Simulation summary

Calculations on Al3BP4 (Amm2, No. 38) with SG4 yield a unit cell volume of 286.5 Å³ and a number of formula units Z of 2.